{"formula": "Zn6Te2S3Se", "sg": "Pmm2", "xc": "PET-OMAD-S (machine-learned potential)", "unit cell volume [Å³]": 269.9, "number of atoms in the cell": 12, "volume per atom [Å³]": 22.49}